r²SCAN predicts that GaGe3Si6 in I-4m2 has a unit cell volume (Z = 2) of 423.4 Å³.
r²SCAN gives ZnSi2B12 in Pnma a unit-cell volume (Z = 4) of 559.2 Å³ and a volume per atom of 9.320 Å³.